First-principles data

## TaSi2 on Si(001), with segregated Ir
DFT-r2SCAN results
specific interface energy γi: 1.17 J m-2

## ScB12 on a 4H-SiC(0001) substrate
DFT-r2SCAN results
specific interface energy γi: 1.43 J m-2

## TiSi2 on a Si(111) substrate, with interfacial W
DFT-r2SCAN results
specific interface energy γi: 1.15 J m-2

## VN on O-terminated diamond(001)
DFT-r2SCAN results
specific interface energy γi: -3.88 J m-2

## PtAl2 on a Si(001) substrate
DFT-r2SCAN results
specific interface energy γi: 0.98 J m-2

## Ni2Si on Si(110), with segregated Pt
DFT-r2SCAN results
specific interface energy γi: 0.63 J m-2

## ErSi on a Ge(110) substrate
DFT-r2SCAN results
specific interface energy γi: -0.53 J m-2

## YB12 on an InGaP2(001) substrate
DFT-r2SCAN results
specific interface energy γi: 1.15 J m-2

## Nb5Si3 on a Si(001) substrate, with interfacial P
DFT-r2SCAN results
specific interface energy γi: 1.35 J m-2

## Pt on a H-terminated diamond(110) substrate
DFT-r2SCAN results
specific interface energy γi: 0.82 J m-2

## Hf on InGaP2(001)
DFT-r2SCAN results
specific interface energy γi: -1.57 J m-2

## PdSn on a BP(001) substrate
DFT-r2SCAN results
specific interface energy γi: 1.17 J m-2

## TiSi on a ZnTe(110) substrate
DFT-r2SCAN results
specific interface energy γi: 0.94 J m-2

## YH2 on a SiGe(001) substrate
DFT-r2SCAN results
specific interface energy γi: -0.24 J m-2

## ScRu on a SiGe(001) substrate
DFT-r2SCAN results
specific interface energy γi: -0.43 J m-2

## Ta5Si3 on a c-BN(110) substrate
DFT-r2SCAN results
specific interface energy γi: 4.03 J m-2

## CoSn2 on a Si(110) substrate
DFT-r2SCAN results
specific interface energy γi: 0.68 J m-2

## NbPt2 on a diamond(001) substrate
DFT-r2SCAN results
specific interface energy γi: 4.75 J m-2

## LaOs2 on a ZnO(000-1) substrate
DFT-r2SCAN results
specific interface energy γi: -3.33 J m-2

## Y3Si5 on GaAs(110)
DFT-r2SCAN results
specific interface energy γi: -0.07 J m-2

## MoRh3 on a diamond(111) substrate
DFT-r2SCAN results
specific interface energy γi: 3.93 J m-2

## NiB on a ZnO(000-1) substrate
DFT-r2SCAN results
specific interface energy γi: 1.26 J m-2

## NiZn on 6H-SiC(000-1)
DFT-r2SCAN results
specific interface energy γi: 1.32 J m-2

## YCu5 on GaSb(001)
DFT-r2SCAN results
specific interface energy γi: 0.02 J m-2

## W on BeTe(110)
DFT-r2SCAN results
specific interface energy γi: 2.22 J m-2

## LaC2 on c-BN(001)
DFT-r2SCAN results
specific interface energy γi: 3.71 J m-2

## PdSb2 on a Si(001) substrate
DFT-r2SCAN results
specific interface energy γi: 0.66 J m-2

## ZrC on 4H-SiC(0001)
DFT-r2SCAN results
specific interface energy γi: 1.89 J m-2

## CoSi2 on a Si(111) substrate, with interfacial Hf
DFT-r2SCAN results
specific interface energy γi: 0.37 J m-2

## Pt2Si on a Si(111) substrate
DFT-r2SCAN results
specific interface energy γi: 0.501 J m-2

## TiSi on a CdS(000-1) substrate
DFT-r2SCAN results
specific interface energy γi: -0.27 J m-2

## RuO2 on a Ge(001) substrate
DFT-r2SCAN results
specific interface energy γi: -1.10 J m-2